Simulation summary

With GGA-PBE, we obtain for rock-salt ScN (Fm-3m) a cell volume of 91.76 Å³, a number of atoms in the cell of 8 and a volume per atom of 11.47 Å³. With SevenNet-l3i5 (machine-learned potential), we obtain for tetragonal Eu3F2In2O5 (I4/mmm) a conventional cell volume (24 atoms) of 382.0 Å³ and a volume per atom of 15.92 Å³. Calculations on orthorhombic HfNb2P (Cmcm) with r²SCAN yield a cell volume of 278.8 Å³, a number of formula units Z of 4 and a volume per atom of 17.42 Å³. With GGA-PBEsol, we obtain for orthorhombic ordered PdGe0.5Si0.5 (Pmma) a volume of the unit cell (8 atoms) of 117.4 Å³. Calculations on monoclinic Se4Sn3Te2 (C2/m) with rVV10 yield a conventional cell volume (Z = 2) of 531.5 Å³ and a volume per atom of 29.53 Å³. With r²SCAN, we obtain for orthorhombic BaO6PbZr2 (Pmm2) a volume of the conventional unit cell of 148.0 Å³, a number of formula units Z of 1 and a volume per atom of 14.80 Å³. With PET-MAD-S 1.6 (machine-learned potential), we obtain for rhombohedral sodium hexafluoroantimonate(V) (R-3) a unit cell volume (hexagonal axes, 24 atoms) of 354.1 Å³ and a volume per atom of 14.76 Å³. With r2SCAN+rVV10, we obtain for orthorhombic CaGePd3 (Imma) a volume of the unit cell (Z = 4) of 360.6 Å³. With vdW-DF3-opt2, we obtain for tetragonal AuS2Tl (P4/mbm) a cell volume V (Z = 2) of 195.1 Å³. With WC, we obtain for hexagonal Cu2La (P6/mmm) a volume of the unit cell (Z = 1) of 59.27 Å³. Calculations on tetragonal Al2GaInP4 (I-4) with PET-OMAD-S (machine-learned potential) yield a unit-cell volume of 343.8 Å³ and a number of formula units Z of 2. Calculations on Zr3O3N2 (Cm) with r²SCAN yield a cell volume of 457.6 Å³ and a number of formula units Z of 4. Calculations on orthorhombic CdSeTe4Zn4 (Imm2) with DFT-LDA yield a unit cell volume (20 atoms) of 546.3 Å³ and a volume per atom of 27.31 Å³. Calculations on tetragonal AuCl4Ga (I-4) with WC yield a unit cell volume (12 atoms) of 321.8 Å³. With r²SCAN, we obtain for monoclinic LaP7 (P21/c) a unit cell volume of 661.1 Å³ and a number of atoms in the cell of 32. With HSEsol, we obtain for KNaS (P-43m) a unit cell volume of 330.1 Å³ and a number of formula units Z of 4.